| Compound | Symmetry | System | Method | Result | experiment |
|---|---|---|---|---|---|
| stannite Cu2ZnGeSe4 | - | - | HSE | computed band gap 0.91 eV | Cu2ZnGeSe4 (tetragonal): band gap 1.63 eV |
| HP1-SiS2 | No. 14 | +2.4% [010] uniaxial strain | HSE06+D3 | longest distance from Si to its first shell of neighbours 2.134 Å | - |
| Na2ZnV2O7 (sodium zinc vanadium oxide) | No. 113 | (101) face, top layer O (out of 3 O), then Na, 2 O (out of 3 O) and V, from the bulk band edges | HSE | surface electron affinity 3.18 eV | - |
| RbLi2YBr6 (rubidium lithium yttrium bromide) | No. 146 | - | r2SCAN+rVV10 | energy above hull 44 meV/atom; cohesive energy 3.66 eV/atom; density 3.78 g/cm³ | - |
| Ni3Sn-type La3Al | No. 194 | - | r²SCAN | density 5.95 g/cm³; energy above competing phases -25 meV/atom; cohesive energy 4.11 eV/atom; states at Fermi level 1.16 per eV per atom | density 5.971 g/cm³ (hexagonal, X-ray density) |
| C12H8N6O2S2 | No. 2 | - | r2SCAN+rVV10 | electrons per atom (filled shells, C 2p) 2.6; band centre from the valence band top (filled shells, C 2p) -5.71 eV; electrons per atom (filled shells, H 1s) 0.6; band centre from the valence band top (filled shells, H 1s) -6.77 eV; electrons per atom (filled shells, O 2p) 4.4; band centre from the valence band top (filled shells, O 2p) -4.61 eV | - |
| Sc2Ti2GaGe (scandium titanium gallium germanide) | No. 99 | superlattice with 1/1 periodicity | PET-OMat-S (machine-learned potential) | elastic Debye temperature 379.2 K | - |
| Na4LiCoF8 (sodium lithium cobalt fluoride) | No. 65 | - | HSE | computed band gap 4.11 eV | - |
| Cmcm ScGe2(010) on Fm-3m Cu(111), fit 4 | - | - | r2SCAN+rVV10 | work of separation 3.01 J/m²; shortest distance across 2.36 Å; contact potential 0.164 eV | - |
| C24H32CuN4O6 | P-1 | - | r2SCAN+rVV10 | Curie Weiss temperature -0.26 K | - |
| Y2Ag2Se3S | Cm | - | r²SCAN | formation energy -1.46 eV per atom | - |
| MgCu4Sn-type MgYNi4 | - | - | HSEsol | lowest optical phonon at the zone centre (negative if imaginary) 143.4 cm⁻¹ | - |
| LuZn2 intermetallic | No. 74 | (011) face, top layer Zn, then Lu | r²SCAN | tensile surface stress averaged over directions 0.8 N/m | - |
| Sr3Ni4Ge4 (strontium nickel germanide) | No. 71 | (010) face, top layer Sr3Ni4Ge4, then Sr3Ni4Ge4 | r²SCAN | surface energy 1.01 J/m² | - |
| Y3TiO (yttrium titanium oxide) | No. 221 | constrained to the Y3ZrO lattice | r²SCAN | net magnetic moment 0.61 μB per atom | - |
| ordered Mg0.25Cd0.5Zn0.25Te | No. 82 | - | r2SCAN + spin-orbit coupling | undoped Seebeck coefficient (a, 900 K) -545 μV/K; undoped Seebeck coefficient (c, 900 K) -526 μV/K | - |
| SrAl2Te2Se2 (010) | No. 66 | top layer a half-occupied layer of Sr, then Te | r2SCAN+rVV10 | computed gap at face 2.50 eV | - |
| Zr4CN3 | No. 221 | - | r²SCAN | formation energy -1.74 eV per atom | - |
| Na4MnCl6F | No. 119 | - | r2SCAN+U+rVV10 shifted to the HSE06 gap | computed onset above band gap 0.09 eV; onset of direct absorption at 10 per μm 2.75 eV; direct absorption at 589 nm 0.00 per μm; efficiency of an ideal solar cell 0.5 μm thick by direct absorption 17.7 % | - |
| ordered W0.375Mo0.625 | No. 25 | - | r²SCAN | resistivity times mean free path along worst axis 7.70 ×10⁻¹⁶ Ω m² | - |
| CaNi2SiAs | No. 107 | - | HSE | lowest optical phonon at the zone centre (negative if imaginary) 98.28 cm⁻¹ | - |
| Sr2Au4ZnGe3 | P-4m2 | - | r²SCAN | absorption of a small sphere in water (400 to 700 nm) 22 μm²/μm³; absorption of a small sphere in water (700 to 1350 nm) 6.6 μm²/μm³ | - |
| GaSb3(PO4)6 | No. 146 | - | r²SCAN | electron density of states mass 0.72 m_e; effective density of conduction states at 300 K 1.5e+19 per cm³; distance to the next conduction band 0.71 eV; hole mass 8.5 m_e; hole density of states mass 11 m_e; effective density of valence states at 300 K 9.2e+20 per cm³ | - |
| rock-salt KBr | Fm-3m | - | r2SCAN0 | lattice constant a 6.598 Å | a = 6.58 Å (rock-salt, powder X-ray diffraction) |